crystal	symmetry	theory	result
FePd8Au3	P-1	DFT (r2SCAN)	magnetisation 0.32 T; spin polarisation at Fermi level -45 %
Na5W14O44	P-1	r²SCAN+U	magnetisation 0.014 T; spin polarisation at Fermi level 88 %
CaPuCl6	R-3	r²SCAN+rVV10	magnetisation 0.21 T
Cs4U3PuS8	R-3m	r²SCAN+rVV10	magnetisation 0.34 T; spin polarisation at Fermi level 100 %
Pd2Pt9Au	P4/mmm	DFT (r2SCAN)	magnetisation 0.083 T; spin polarisation at Fermi level -16 %
Pa8ZrS17	C2/m	DFT (r2SCAN)	magnetisation 0.20 T; spin polarisation at Fermi level 100 %
Cr5Te2Se6	C2/m	DFT (r2SCAN)	magnetisation 0.58 T; spin polarisation at Fermi level 76 %
Ba3Pu2MoO9	Pc	r²SCAN+U	magnetisation 0.29 T
Ba2MgNbO6	Fm-3m	DFT (r2SCAN)	magnetisation 0.085 T; spin polarisation at Fermi level -99 %
Na2Cu(SeO4)2	P-1	DFT (r2SCAN)	magnetisation 0.063 T
Tl3Zn2CrF9	C2/m	r²SCAN+U	magnetisation 0.22 T
ScNi9Al2	P4/mmm	DFT (r2SCAN)	magnetisation 0.20 T; spin polarisation at Fermi level -69 %